Within r²SCAN, Ta5VRh2 (space group P-4m2) is found to have a distance to the convex hull of 26 meV/atom, a cohesive energy per atom of 7.26 eV per atom, a DOS at E_F of 0.42 per eV per atom, an unenhanced Sommerfeld coefficient γ of 8.00 mJ/(mol K²), a theoretical density of 14.69 g/cm³ and a formation enthalpy with spin-orbit coupling of -0.342 eV per atom.
Within r²SCAN, Ca₂Ga₃La (space group Cmmm, #65) is found to have a distance to the convex hull of 81 meV/atom, a cohesive energy per atom of 3.30 eV per atom, a DOS at E_F of 0.42 per eV per atom, an unenhanced Sommerfeld coefficient γ of 5.88 mJ/(mol K²) and a theoretical density of 4.70 g/cm³.
GaIn₂Ti₉ (space group P4/mmm, #123) was studied in r²SCAN, where its distance to the convex hull equals 15 meV/atom, its cohesive energy per atom equals 4.38 eV per atom, its DOS at E_F equals 0.62 per eV per atom, its unenhanced Sommerfeld coefficient γ equals 17.6 mJ/(mol K²) and its theoretical density equals 5.59 g/cm³.
La2Cu2Ga3 (space group Cmcm) was studied in r²SCAN, where its distance to the convex hull equals 86 meV/atom, its cohesive energy per atom equals 3.95 eV per atom, its DOS at E_F equals 0.78 per eV per atom, its unenhanced Sommerfeld coefficient γ equals 12.88 mJ/(mol K²) and its theoretical density equals 6.95 g/cm³.
Within r²SCAN, Au₅MgSb (space group P4/mmm, #123) is found to have a distance to the convex hull of 69 meV/atom, a cohesive energy per atom of 3.24 eV per atom, a DOS at E_F of 0.38 per eV per atom, an unenhanced Sommerfeld coefficient γ of 6.23 mJ/(mol K²), a theoretical density of 13.66 g/cm³ and a formation enthalpy with spin-orbit coupling of -0.184 eV per atom.
B₂RuV₂ (space group Cmmm, #65) was studied in r²SCAN, where its distance to the convex hull equals 12 meV/atom, its cohesive energy per atom equals 6.33 eV per atom, its DOS at E_F equals 0.61 per eV per atom, its unenhanced Sommerfeld coefficient γ equals 7.20 mJ/(mol K²) and its theoretical density equals 7.52 g/cm³.
Sn₄TiV (space group I4/mcm, #140) was studied in r²SCAN, where its distance to the convex hull equals 60 meV/atom, its cohesive energy per atom equals 3.84 eV per atom, its DOS at E_F equals 0.43 per eV per atom, its unenhanced Sommerfeld coefficient γ equals 6.06 mJ/(mol K²), its theoretical density equals 7.27 g/cm³ and its formation enthalpy with spin-orbit coupling equals -0.108 eV per atom.
Hf6Ru7Ga16 (space group Fm-3m) was studied in r²SCAN, where its distance to the convex hull equals 94 meV/atom, its cohesive energy per atom equals 4.86 eV per atom, its DOS at E_F equals 0.44 per eV per atom, its unenhanced Sommerfeld coefficient γ equals 30.2 mJ/(mol K²), its theoretical density equals 10.43 g/cm³ and its formation enthalpy with spin-orbit coupling equals -0.456 eV per atom.
Within r2SCAN+rVV10, HfMn₂Te₆Tl₃ (space group C2/m, #12) is found to have a distance to the convex hull of 14 meV/atom, a cohesive energy per atom of 3.54 eV per atom, a DOS at E_F of 0.30 per eV per atom, an unenhanced Sommerfeld coefficient γ of 8.5 mJ/(mol K²), a theoretical density of 7.76 g/cm³ and a formation enthalpy with spin-orbit coupling of -0.531 eV per atom.
Within r²SCAN, Sr13Al14 (space group C2/m) is found to have a distance to the convex hull of 27 meV/atom, a cohesive energy per atom of 2.97 eV per atom, a DOS at E_F of 0.40 per eV per atom, an unenhanced Sommerfeld coefficient γ of 25.4 mJ/(mol K²) and a theoretical density of 3.12 g/cm³.
Within r²SCAN, Sc8As3SeS4 (space group R-3m) is found to have a distance to the convex hull of 15 meV/atom, a cohesive energy per atom of 5.35 eV per atom, a DOS at E_F of 0.44 per eV per atom, an unenhanced Sommerfeld coefficient γ of 16.5 mJ/(mol K²) and a theoretical density of 4.31 g/cm³.
ScMgPd4Ga2 (space group P4/mmm) was studied in r²SCAN, where its distance to the convex hull equals 11 meV/atom, its cohesive energy per atom equals 4.26 eV per atom, its DOS at E_F equals 0.47 per eV per atom, its unenhanced Sommerfeld coefficient γ equals 8.80 mJ/(mol K²) and its theoretical density equals 8.54 g/cm³.
Within r²SCAN, Cu₂NiSc (space group I4/mmm, #139) is found to have a distance to the convex hull of 58 meV/atom, a cohesive energy per atom of 4.37 eV per atom, a DOS at E_F of 0.43 per eV per atom, an unenhanced Sommerfeld coefficient γ of 4.04 mJ/(mol K²) and a theoretical density of 7.25 g/cm³.
LaRu2Al5 (space group Immm) was studied in r²SCAN, where its distance to the convex hull equals 111 meV/atom, its cohesive energy per atom equals 4.89 eV per atom, its DOS at E_F equals 0.49 per eV per atom, its unenhanced Sommerfeld coefficient γ equals 9.20 mJ/(mol K²) and its theoretical density equals 5.42 g/cm³.
MoW₆Zr (space group P4/mmm, #123) was studied in r²SCAN, where its distance to the convex hull equals 85 meV/atom, its cohesive energy per atom equals 7.36 eV per atom, its DOS at E_F equals 0.41 per eV per atom, its unenhanced Sommerfeld coefficient γ equals 7.68 mJ/(mol K²), its theoretical density equals 16.33 g/cm³ and its formation enthalpy with spin-orbit coupling equals 0.043 eV per atom.
AuSe₂Sn (space group R3̄m, #166) was studied in r²SCAN, where its distance to the convex hull equals 125 meV/atom, its cohesive energy per atom equals 3.13 eV per atom, its DOS at E_F equals 0.21 per eV per atom, its unenhanced Sommerfeld coefficient γ equals 2.00 mJ/(mol K²), its theoretical density equals 8.64 g/cm³ and its formation enthalpy with spin-orbit coupling equals -0.176 eV per atom.
Within r²SCAN, HfInPd₆ (space group P4/mmm, #123) is found to have a distance to the convex hull of 0.0 meV/atom, a cohesive energy per atom of 4.89 eV per atom, a DOS at E_F of 0.23 per eV per atom, an unenhanced Sommerfeld coefficient γ of 4.32 mJ/(mol K²), a theoretical density of 12.17 g/cm³ and a formation enthalpy with spin-orbit coupling of -0.717 eV per atom.
Sr₂Cu₂CmRuO₉ (space group P3m1, #156) was studied in r²SCAN, where its distance to the convex hull equals 73 meV/atom, its cohesive energy per atom equals 5.07 eV per atom, its DOS at E_F equals 0.08 per eV per atom, its unenhanced Sommerfeld coefficient γ equals 0.23 ×10⁻⁴ k_B/K per atom, its theoretical density equals 7.59 g/cm³ and its net magnetic moment equals 4.03 μB per formula unit.
Within r²SCAN, Pd2ZrIn (space group Fm-3m) is found to have a distance to the convex hull of 0.0 meV/atom, a cohesive energy per atom of 4.82 eV per atom, a DOS at E_F of 0.65 per eV per atom, an unenhanced Sommerfeld coefficient γ of 6.16 mJ/(mol K²) and a theoretical density of 9.76 g/cm³.
Ag₃GePd₁₂ (space group P4/mmm, #123) was studied in r²SCAN, where its distance to the convex hull equals 42 meV/atom, its cohesive energy per atom equals 3.96 eV per atom, its DOS at E_F equals 1.03 per eV per atom, its unenhanced Sommerfeld coefficient γ equals 38.9 mJ/(mol K²) and its theoretical density equals 11.36 g/cm³.
Within r²SCAN, AlFe₂Hf (space group P4/mmm, #123) is found to have a distance to the convex hull of 152 meV/atom, a cohesive energy per atom of 5.00 eV per atom, a DOS at E_F of 0.76 per eV per atom, an unenhanced Sommerfeld coefficient γ of 7.16 mJ/(mol K²), a theoretical density of 9.18 g/cm³ and a formation enthalpy with spin-orbit coupling of -0.181 eV per atom.
Ag5Se (space group Cmmm) was studied in r²SCAN, where its distance to the convex hull equals 46 meV/atom, its cohesive energy per atom equals 2.83 eV per atom, its DOS at E_F equals 0.20 per eV per atom, its unenhanced Sommerfeld coefficient γ equals 2.82 mJ/(mol K²) and its theoretical density equals 9.46 g/cm³.
ScMgZn2 (space group Fm-3m) was studied in r²SCAN, where its distance to the convex hull equals 0.0 meV/atom, its cohesive energy per atom equals 2.50 eV per atom, its DOS at E_F equals 0.33 per eV per atom, its unenhanced Sommerfeld coefficient γ equals 3.08 mJ/(mol K²) and its theoretical density equals 4.76 g/cm³.
TiPdGe (space group P-62m) was studied in r²SCAN, where its distance to the convex hull equals 30 meV/atom, its cohesive energy per atom equals 4.93 eV per atom, its DOS at E_F equals 0.36 per eV per atom, its unenhanced Sommerfeld coefficient γ equals 2.55 mJ/(mol K²) and its theoretical density equals 8.08 g/cm³.